Computed values

Formula, Functional, Ec(MoS2) - Ec(WSeTe) [eV]
MoS2 on WSeTe, r2SCAN+rVV10 with HSE06 band edges, -0.917